Computed values

With DFT-PBEsol, we obtain for orthorhombic BaO2 (space group Cmcm) a lowest ω_opt(Γ) (< 0 if imaginary) of 91.84 cm^-1, an isotropically averaged linear thermal expansion coefficient (TEC) at 300 K of 27.11 ppm/K, a Grüneisen parameter at 300 K of 0.582, an isobaric heat capacity at 300 K of 64.80 J/(mol K) and an entropy at 298.15 K of 85.80 J/(mol K). In experiments on BaO2 (I4/mmm), the heat capacity is 67.3 J/(mol K) (298.15 K) and the standard entropy is 93.1 J/(mol K) (298 K). Calculations on rhombohedral Cu3ZnSi (space group R-3m) with DFT (r2SCAN) yield a convex hull distance ΔE_hull of 77 meV atom⁻¹, an atomization energy per atom of 3.58 eV atom⁻¹, a N(E_F) of 0.25 per eV per atom, a bare Sommerfeld coefficient of 2.95 mJ/(mol K²) and a ρ of 7.10 g/cm3. Calculations on AuSi (space group C2/m) with DFT (r2SCAN) yield a convex hull distance ΔE_hull of 0.0 meV atom⁻¹, an atomization energy per atom of 4.06 eV atom⁻¹, a N(E_F) of 0.08 per eV per atom, a bare Sommerfeld coefficient of 0.38 mJ/(mol K²), a ρ of 9.93 g/cm3 and a formation energy with SOC of -0.038 eV atom⁻¹. With r2SCAN+U, we obtain for tetragonal Gd2Mo2O7 (space group I41/a) a C_V at 50 K of 37 J/(mol K), a C_V at 100 K of 94 J/(mol K), a C_V at 200 K of 175 J/(mol K), a C_V at 298 K of 217 J/(mol K), a C_V at 600 K of 257 J/(mol K) and a C_V at 1000 K of 267 J/(mol K). With DFT (r2SCAN), we obtain for monoclinic SrMn7N10 (space group Pc) a convex hull distance ΔE_hull of 276 meV atom⁻¹, an atomization energy per atom of 4.32 eV atom⁻¹, a N(E_F) of 0.17 per eV per atom, a bare Sommerfeld coefficient of 7.2 mJ/(mol K²) and a ρ of 4.20 g/cm3. With PBEsol+DMFT, we obtain for cubic MoMnFeGa (space group F-43m) a γ_el of 2.376 mJ/(mol K²). With DFT (r2SCAN), we obtain for hexagonal CaLa4Si3O13 (space group P63) a vib. entropy (50 K) of 29 J/(mol K), a vib. entropy (100 K) of 113 J/(mol K), a vib. entropy (200 K) of 281 J/(mol K), a vib. entropy (298 K) of 420 J/(mol K), a vib. entropy (600 K) of 722 J/(mol K) and a vib. entropy (1000 K) of 974 J/(mol K). Calculations on MnRh2O4 (space group Fd-3m) with r2SCAN+U yield a C_V at 50 K of 14.0 J/(mol K), a C_V at 100 K of 44.1 J/(mol K), a C_V at 200 K of 98.7 J/(mol K), a C_V at 298 K of 130.2 J/(mol K), a C_V at 600 K of 161.7 J/(mol K) and a C_V at 1000 K of 169.4 J/(mol K). With DFT (r2SCAN), we obtain for Ti2CrNiRh2Al2 (space group P-4m2) a convex hull distance ΔE_hull of 26 meV atom⁻¹, an atomization energy per atom of 5.19 eV atom⁻¹, a N(E_F) of 0.50 per eV per atom, a bare Sommerfeld coefficient of 9.52 mJ/(mol K²) and a ρ of 7.09 g/cm3. With DFT (r2SCAN), we obtain for Cu3ZnF8 (space group P1) a vib. entropy (50 K) of 35 J/(mol K), a vib. entropy (100 K) of 103 J/(mol K), a vib. entropy (200 K) of 228 J/(mol K), a vib. entropy (298 K) of 323 J/(mol K), a vib. entropy (600 K) of 515 J/(mol K) and a vib. entropy (1000 K) of 664 J/(mol K). Calculations on Co5Si (space group Cmmm) (on the lattice of Co5Ge) with PBEsol+DMFT yield a γ_el of 52.704 mJ/(mol K²). With DFT (r2SCAN), we obtain for K5Hg3F12 (space group P-62m) a convex hull distance ΔE_hull of 4 meV atom⁻¹, an atomization energy per atom of 3.07 eV atom⁻¹, a N(E_F) of 0.42 per eV per atom, a bare Sommerfeld coefficient of 19.6 mJ/(mol K²), a ρ of 4.83 g/cm3 and a formation energy with SOC of -2.261 eV atom⁻¹. With DFT (r2SCAN), we obtain for tetragonal LaSc4Al5 (space group P4/mmm) a convex hull distance ΔE_hull of 34 meV atom⁻¹, an atomization energy per atom of 4.24 eV atom⁻¹, a N(E_F) of 0.43 per eV per atom, a bare Sommerfeld coefficient of 10.2 mJ/(mol K²) and a ρ of 3.63 g/cm3. Calculations on tetragonal TiZrSb (space group I4mm) with PBEsol+DMFT yield a γ_el of 9.204 mJ/(mol K²). With DFT (r2SCAN), we obtain for C15 HfNi2 (space group Fd-3m) a vib. entropy (50 K) of 13.8 J/(mol K), a vib. entropy (100 K) of 38.1 J/(mol K), a vib. entropy (200 K) of 78.0 J/(mol K), a vib. entropy (298 K) of 105.0 J/(mol K), a vib. entropy (600 K) of 155.7 J/(mol K) and a vib. entropy (1000 K) of 193.5 J/(mol K). With DFT (r2SCAN), we obtain for Sn2GeF6 (space group P-1) a C_V at 50 K of 71.1 J/(mol K), a C_V at 100 K of 128.7 J/(mol K), a C_V at 200 K of 182.7 J/(mol K), a C_V at 298 K of 202.5 J/(mol K), a C_V at 600 K of 218.7 J/(mol K) and a C_V at 1000 K of 222.3 J/(mol K). Calculations on monoclinic CoC2O4·2H2O with r2SCAN+U+rVV10 yield a C_V at 50 K of 26 J/(mol K), a C_V at 100 K of 70 J/(mol K), a C_V at 200 K of 130 J/(mol K), a C_V at 298 K of 169 J/(mol K), a C_V at 600 K of 233 J/(mol K) and a C_V at 1000 K of 270 J/(mol K). Calculations on tetragonal ScRh2Sb (space group P4/mmm) with DFT (r2SCAN) yield a convex hull distance ΔE_hull of 90 meV atom⁻¹, an atomization energy per atom of 5.16 eV atom⁻¹, a N(E_F) of 0.76 per eV per atom, a bare Sommerfeld coefficient of 7.16 mJ/(mol K²), a ρ of 9.28 g/cm3 and a formation energy with SOC of -0.795 eV atom⁻¹. With PBEsol+DMFT, we obtain for tetragonal TaNb2W3 (space group P4/mmm) a γ_el of 9.438 mJ/(mol K²). Calculations on B2 RhAl (space group Pm-3m) with DFT (r2SCAN) yield a convex hull distance ΔE_hull of 0.0 meV atom⁻¹, an atomization energy per atom of 5.68 eV atom⁻¹, a N(E_F) of 0.22 per eV per atom, a bare Sommerfeld coefficient of 1.02 mJ/(mol K²) and a ρ of 8.17 g/cm3. In experiments on RhAl (Pm-3m), the density is 8.1 g/cm³ (X-ray). Calculations on rhombohedral YScO3 (space group R-3) with DFT (r2SCAN) yield a vib. entropy (50 K) of 4.0 J/(mol K), a vib. entropy (100 K) of 18.5 J/(mol K), a vib. entropy (200 K) of 58.0 J/(mol K), a vib. entropy (298 K) of 93.5 J/(mol K), a vib. entropy (600 K) of 170.0 J/(mol K) and a vib. entropy (1000 K) of 231.0 J/(mol K). Calculations on orthorhombic Zr2Ti3VO2 (space group Imm2) (-2.4% uniaxial strain along [010]) with PBEsol+DMFT yield a γ_el of 14.744 mJ/(mol K²). Calculations on orthorhombic MoGa2 (space group Cmcm) with DFT (r2SCAN) yield a convex hull distance ΔE_hull of 0.0 meV atom⁻¹, an atomization energy per atom of 3.95 eV atom⁻¹, a N(E_F) of 0.28 per eV per atom, a bare Sommerfeld coefficient of 1.98 mJ/(mol K²) and a ρ of 8.64 g/cm3. Calculations on fairfieldite (Ca2Mn(PO4)2·2H2O) with r2SCAN+U yield a C_V at 50 K of 34 J/(mol K), a C_V at 100 K of 114 J/(mol K), a C_V at 200 K of 218 J/(mol K), a C_V at 298 K of 281 J/(mol K), a C_V at 600 K of 374 J/(mol K) and a C_V at 1000 K of 420 J/(mol K). With DFT (r2SCAN), we obtain for tetragonal Ba2Pd4AuSn3 (space group P-4m2) a convex hull distance ΔE_hull of 37 meV atom⁻¹, an atomization energy per atom of 4.06 eV atom⁻¹, a N(E_F) of 0.55 per eV per atom, a bare Sommerfeld coefficient of 12.9 mJ/(mol K²), a ρ of 8.63 g/cm3 and a formation energy with SOC of -0.687 eV atom⁻¹. Calculations on cubic Ti3InN (space group Pm-3m) with DFT (r2SCAN) yield a convex hull distance ΔE_hull of 28 meV atom⁻¹, an atomization energy per atom of 5.22 eV atom⁻¹, a N(E_F) of 0.43 per eV per atom, a bare Sommerfeld coefficient of 5.00 mJ/(mol K²) and a ρ of 6.13 g/cm3. As measured, it has a density of 6.15 g/cm³ (cubic, X-ray density). With PBEsol+DMFT, we obtain for cubic ZrNbAl4 (space group F-43m) a γ_el of 5.004 mJ/(mol K²). With DFT (r2SCAN), we obtain for orthorhombic La5YCu6 (space group Immm) a convex hull distance ΔE_hull of 50 meV atom⁻¹, an atomization energy per atom of 4.05 eV atom⁻¹, a N(E_F) of 0.70 per eV per atom, a bare Sommerfeld coefficient of 19.8 mJ/(mol K²) and a ρ of 6.82 g/cm3. Calculations on tetragonal ZrTiNbAu (space group P4mm) with PBEsol+DMFT yield a γ_el of 10.572 mJ/(mol K²). With DFT (r2SCAN), we obtain for K3ScSi2O7 (space group P63/mmc) a C_V at 50 K of 43 J/(mol K), a C_V at 100 K of 114 J/(mol K), a C_V at 200 K of 196 J/(mol K), a C_V at 298 K of 239 J/(mol K), a C_V at 600 K of 292 J/(mol K) and a C_V at 1000 K of 312 J/(mol K). Calculations on Cu11Sb3 with Bi on 3 of 6 Sb sites with DFT (r2SCAN) (remark: it fails the test of stability) yield a (V_compound − V_elements)/V_elements of -9.99 %, a heat of formation of 0.1414 eV/atom and a ΔE vs. competing phases of 0.1414 eV/atom. With PBEsol+DMFT, we obtain for rhombohedral Sc2Ru3Co (space group R-3m) a γ_el of 19.038 mJ/(mol K²).